Simulation summary

When RbKO (P4/nmm) (gap: HSE06, wavelength: 589, thickness: 500) is calculated with an independent-particle absorption spectrum (r²SCAN, shifted to HSE06's gap), the Abbe number is 19.3.

We ran an independent-particle absorption spectrum (r²SCAN+rVV10, shifted to HSE06's gap) on CsCdPO4 (P6_3) (gap: HSE06, wavelength: 589, thickness: 500) and found that its Abbe number is 57.0.

We ran an independent-particle absorption spectrum (r²SCAN, shifted to HSE06's gap) on KLaO2 (R-3m) (gap: HSE06, wavelength: 589, thickness: 500) and found that its Abbe number is 36.6.